DFT results

r²SCAN+U predicts that YBi3Fe4O12 [Pm] has a volumetric mass density of 7.92 g/cm^3 and an energy above the convex hull of competing phases of 19 meV per atom.

r²SCAN+rVV10 gives NbLiN2 [Pnma, orthorhombic] a volumetric mass density of 4.54 g/cm^3, an energy above the convex hull of competing phases of -27 meV per atom and a cohesive energy per atom of 5.67 eV/atom.

r²SCAN+D4 gives BSeBr [P21/c] a volumetric mass density of 3.60 g/cm^3.

r²SCAN+rVV10 gives SnRb2Po5 [I4/mcm, tetragonal] a volumetric mass density of 7.06 g/cm^3 and a cohesive energy per atom of 2.71 eV/atom.

r²SCAN predicts that La2Pb2O7 [Imma, orthorhombic] has a volumetric mass density of 8.00 g/cm^3, an energy above the convex hull of competing phases of 64 meV per atom and a cohesive energy per atom of 5.30 eV/atom.

r²SCAN gives Y5NiPb3 [P63/mcm] a volumetric mass density of 7.68 g/cm^3, an energy above the convex hull of competing phases of 20 meV per atom, a cohesive energy per atom of 4.42 eV/atom and a density of states at the Fermi level of 0.74 per eV per atom.

r²SCAN predicts that hexagonal yttrium orthoaluminate [P6_3/mmc, hexagonal] has a volumetric mass density of 4.63 g/cm^3, an energy above the convex hull of competing phases of 113 meV per atom and a cohesive energy per atom of 6.77 eV/atom. When YAlO3 (Pnma) is measured, the density is 5.37 g/cm³ (298 K, Ce-activated).

GGA-PBEsol gives PbF3 [R-3, rhombohedral] a volumetric mass density of 5.14 g/cm^3.

r²SCAN gives InMg2Li [Fm-3m, cubic] a volumetric mass density of 3.43 g/cm^3, a cohesive energy per atom of 2.05 eV/atom and a density of states at the Fermi level of 0.268 per eV per atom.

r²SCAN predicts that Li2NaAs [Fm-3m, cubic] has a volumetric mass density of 2.84 g/cm^3, an energy above the convex hull of competing phases of 18 meV per atom and a cohesive energy per atom of 2.49 eV/atom.

GGA-PBE predicts that RuRb2F6 [P-3m1, trigonal] has a volumetric mass density of 4.02 g/cm^3, an energy above the convex hull of competing phases of -86 meV per atom, a cohesive energy per atom of 4.03 eV/atom and a density of states at the Fermi level of 1.07 per eV per atom.

r²SCAN gives SnK2Ge2O7 [C2/c, monoclinic] a volumetric mass density of 4.54 g/cm^3, an energy above the convex hull of competing phases of -11 meV per atom and a cohesive energy per atom of 4.66 eV/atom.

r²SCAN+rVV10 gives ZnCsP [P6_3/mmc, hexagonal] a volumetric mass density of 4.58 g/cm^3, an energy above the convex hull of competing phases of -79 meV per atom and a cohesive energy per atom of 2.55 eV/atom.

r²SCAN gives Be3Cr2B [P6_3/mmc, hexagonal] (NM calculation) a volumetric mass density of 4.85 g/cm^3, a cohesive energy per atom of 4.31 eV/atom and a density of states at the Fermi level of 0.34 per eV per atom.

r²SCAN gives GaCuSi2As4 [Pmn2_1, orthorhombic] a volumetric mass density of 4.83 g/cm^3 and a cohesive energy per atom of 3.62 eV/atom.

GGA-PBE predicts that calcium hydride [Fm-3m, cubic] has a volumetric mass density of 1.75 g/cm^3 and a cohesive energy per atom of 2.69 eV/atom. Experiment gives CaH2 (Pnma) a cohesive energy of 2.75 eV per atom. Experiment gives CaH2 (distorted PbCl2 type, Pnma) a density of 1.9 g/cm³.

r²SCAN predicts that Ta2LiNaO4 [R3m, rhombohedral] has a volumetric mass density of 9.23 g/cm^3, an energy above the convex hull of competing phases of 38 meV per atom and a cohesive energy per atom of 6.23 eV/atom.

r²SCAN predicts that PtPd2LiH2 [Pmm2, orthorhombic] has a volumetric mass density of 11.07 g/cm^3, an energy above the convex hull of competing phases of 45 meV per atom, a cohesive energy per atom of 3.62 eV/atom and a density of states at the Fermi level of 0.26 per eV per atom.

DFT-LDA gives CuAlSi [F-43m] a volumetric mass density of 4.57 g/cm^3 and a density of states at the Fermi level of 0.23 per eV per atom.

r²SCAN predicts that PtLi2H2 [I4/mmm, tetragonal] has a volumetric mass density of 7.07 g/cm^3, an energy above the convex hull of competing phases of -30 meV per atom and a density of states at the Fermi level of 0.09 per eV per atom.

r²SCAN gives Zn4N2BrCl [P2_1, monoclinic] a volumetric mass density of 4.81 g/cm^3, an energy above the convex hull of competing phases of 1 meV per atom and a cohesive energy per atom of 2.84 eV/atom.

r²SCAN+U gives K2UTcO6 [Fm-3m] a volumetric mass density of 6.16 g/cm^3 and an energy above the convex hull of competing phases of 10 meV per atom.

GGA-PBE gives VCrLiF6 [P4_2nm, tetragonal] a volumetric mass density of 3.59 g/cm^3, an energy above the convex hull of competing phases of 30 meV per atom and a cohesive energy per atom of 4.71 eV/atom.

r²SCAN+rVV10 predicts that RbPd2Bi2 [I4/mmm] has a volumetric mass density of 8.63 g/cm^3, a cohesive energy per atom of 3.29 eV/atom and a density of states at the Fermi level of 0.517 per eV per atom.